## NiO₈Ta₂Zn₂ (space group C2/c)
r²SCAN+U results
shear elastic modulus: 58.4 GPa
Young's modulus E: 156 GPa
Poisson's ratio ν: 0.33
density: 7.83 g/cm3
incompressibility K: 153 GPa
universal anisotropic index: 0.63

## N₆Sc₅Y (space group C2/m)
AFQMC on cohesion (with the RPA's size correction) results
AFQMC atomization energy per atom: 6.51 eV/atom
fraction of the cohesive energy due to electron correlation: 39 %

## GeN₄SnZn₂ (space group Pmn2₁)
r²SCAN results
index of refraction for a-polarized light: 2.526
refractive index for light polarized along the b axis: 2.464
refractive index n_c (E ∥ c): 2.535

## BaNaP₄Rh₄ (space group Cmmm)
r²SCAN results
free-carrier plasma energy without interband screening: 3.35 eV
minimum unscreened ħω_p over polarizations: 2.93 eV
first (lowest) plasmon energy: 14.22 eV
solar absorptance of an opaque sample: 54 %
light transmittance τ_v of a 10 nm layer: 39 %
spectral width of the hyperbolic regime: 0.00 eV

## VOF2 (space group Cc)
HSE results
calculated minimum direct band gap: 3.73 eV

## MgPd₅S (space group P4/mmm)
r²SCAN results
CIELAB lightness L*: 82
colour parameter a*: 3
b* value: 6
chroma C*: 7

## AsCu₂O₇P (space group Cm)
r²SCAN+U results
electron occupation of the 3p subshell per phosphorus atom: 1.1
occupied P 3p band centre relative to the VBM: -5.32 eV
electron occupation of the 2p subshell per oxygen atom: 5.1
occupied O 2p band centre relative to the VBM: -2.97 eV

## rock-salt calcium polonide
r²SCAN results
total magnetic moment per atom: 0.00 μB/atom

## Sm/ZnS(110) contact
r²SCAN with HSE06 band edges results
remark: this method failed a lab check: a barrier's change between two contacts on one III–V crystal; this method failed a lab check: a barrier's change between two nitrides or other such compounds on Si or Ge; 4f levels left out
n-type barrier height: 0.88 eV
p-type barrier height: 2.47 eV

## Cl₆NY₄ (space group Pbam)
r²SCAN+rVV10 results
atomic volume: 25.7 Å³/atom

## LiLa2FeO6 (space group R-3), -0.75% uniaxial strain along [0001]
SevenNet-0 (machine-learned potential) results
remark: not the ground state
ΔE vs. the undeformed cell: 0.213 meV per atom
σ (uniaxial, tension positive): -0.814 GPa

## CaMg2Au2Zn2 (space group R-3m)
r²SCAN results
worst-axis ρ_0λ: 18.0 ×10⁻¹⁶ Ω m²

## Ba₃CoO₉Sb₂ (space group P3̄m1)
HSE results
calculated minimum direct band gap: 1.53 eV
calculated SOC-corrected band gap: 1.46 eV

## BAs(110) on a CaSO₄(001) substrate
r²SCAN+rVV10 results
separation work: 0.226 J m⁻²
shortest interatomic distance across the interface: 2.95 Å
interface dipole (ID): 0.0101 eV

## diindium tritelluride (space group P3̄m1)
r²SCAN+rVV10 results
mean Bader charge on indium atoms: 0.86 e
mean Bader charge on tellurium atoms: -0.57 e

## Zr3Ni2Ga6 (space group Pmmn)
r²SCAN results
mean Bader charge on zirconium atoms: 1.37 e
mean Bader charge on nickel atoms: -0.48 e
mean Bader charge on gallium atoms: -0.53 e